First-principles data

1. EuKPS4 (P2_1/m): r²SCAN+rVV10 magnetisation 0.47 T